Calculations on trigonal CoCuF$_6$Ga in P$\bar{3}$1c, #163 with r2SCAN+U yield a DOS-weighted average phonon frequency ω$_{av}$ of 260 cm-1, a Debye temperature from the mean phonon frequency of 499 K, a widest gap in the phonon density of states of 9 cm-1, a zero-point vibrational energy of 48.4 meV per atom and a constant-volume specific heat (Cv, 298 K) of 0.628 kJ/(kg K).

Calculations on orthorhombic AlInO$_4$Zn in Cmcm, #63 (at a temperature of 600 K) with r2SCAN yield a size of cubic forces relative to harmonic forces in per cent for classical thermal motion of 23, a four-phonon percentage of the total scattering rate of heat-carrying phonons of 13 and a coherences' conductivity κ$_C$ as a percentage of total lattice thermal conductivity of 7.